When Ru₂ThSiC (Cmcm, #63) is calculated with r²SCAN, the field gradient Vzz (Th) is -10.5 ×10²¹ V/m², the field gradient's asymmetry (Th) is 0.25, the quadrupole coupling size (Th) is 789 MHz, the highest NQR line (Th) is 234 MHz, the field gradient Vzz (Ru) is -5.27 ×10²¹ V/m² and the field gradient's asymmetry (Ru) is 0.54.
When Cd₂Ba₃Sb₄ (C2/m, #12) is calculated with HSE06 + SOC, the undoped conductivity over relaxation time (300 K) is 8.9 ×10¹⁸ per Ω m s, the undoped conductivity over relaxation time (600 K) is 13 ×10¹⁸ per Ω m s and the undoped conductivity over relaxation time (900 K) is 17 ×10¹⁸ per Ω m s.
When PtPd₃Ca₂Sb₄ (P-4m2, #115) is calculated with r²SCAN, the electrons per atom (filled shells, Pd 4d) is 9.4, the band centre from the Fermi level (filled shells, Pd 4d) is -3.48 eV, the electrons per atom (filled shells, Pt 5d) is 9.2, the band centre from the Fermi level (filled shells, Pt 5d) is -3.45 eV, the electrons per atom (filled shells, Sb 5s) is 1.7 and the band centre from the Fermi level (filled shells, Sb 5s) is -9.78 eV.
When VMnRbI₆ (C2, #5) is calculated with r2SCAN+U+rVV10, the hole mass (along b) is 1.6 m_e, the hole mass (at 2° from the normal to the bc plane) is 3.1 m_e and the hole mass (at 2° from c) is 30 m_e.
We ran r²SCAN on ZrTi2Ni3As (P4/nmm) and found that its density is 7.29 g/cm³, its energy above competing phases is 169 meV/atom, its cohesive energy is 5.12 eV/atom and its states at Fermi level is 0.56 per eV per atom.
When Ca2Al3O5(OH)3 (Cmce) is calculated with r²SCAN, the distance to the next valence band is 0.00 eV.
When CuMnCaC (P4/nmm, #129) is calculated with r²SCAN, the field gradient Vzz (Ca) is -4.11 ×10²¹ V/m², the field gradient's asymmetry (Ca) is 0.00, the quadrupole coupling size (Ca) is 4.05 MHz, the highest NQR line (Ca) is 0.869 MHz, the field gradient Vzz (Mn) is 5.94 ×10²¹ V/m² and the field gradient's asymmetry (Mn) is 0.00.
We ran r²SCAN on Bi₂InAu₂Sb (P-4m2, #115) and found that its calculated band gap is 0.0 eV.
We ran SCAN+rVV10 on NbV2Al3 (C2/m) and found that its density of states within about 0.4 eV of the Fermi level is 0.607 states/eV per atom and its energy of mixing from VAl and NbAl in the Cmmm structure is 4.002 meV/atom.
We ran r²SCAN on TiMnCsS₃ (P-1, #2) and found that its electron mass (along a) is 0.48 m_e and its electron mass (normal to the ab plane) is 19 m_e.
We ran r²SCAN on Ga₃IrSc₃ (C2/m, #12) and found that its states at the Fermi level is 0.52 per eV per atom.
When ZnRh₂Ca₃ (R-3c, #167) is calculated with r²SCAN, the unscreened plasma energy of free electrons is 3.85 eV, the least unscreened plasma energy over polarisations is 2.50 eV, the lowest plasmon is 9.17 eV, the plasmonic quality −ε1/ε2 at 633 nm is 0.20 and the sunlight absorbed by an opaque piece is 48 %.
We ran r²SCAN on CaTcB₂O₆ (R-3, #148) and found that its density is 3.96 g/cm³, its energy above competing phases is 15 meV/atom and its cohesive energy is 6.32 eV/atom.
When FrRb2Ag3P2 (R-3m) is calculated with GGA-PBEsol, the volume is 29 Å³ per atom.
When C on O's site next to W on Hf's site in monoclinic HfO2 (P21/c) is calculated with PBE0 (remark: C_O–W_Hf(+5) has rearranged away from the named sites; the host may rearrange around C_O–W_Hf(+4); C_O–W_Hf can rearrange into a lower defect), the transition level above valence band (+5/+4) is 2.44 eV.
We ran r2SCAN+U on PuAc₂Cs₂O₆ (C2/m, #12) and found that its mean Bader charge (Cs) is 0.82 e, its mean Bader charge (Ac) is 2.20 e, its mean Bader charge (Pu) is 2.37 e and its mean Bader charge (O) is -1.40 e.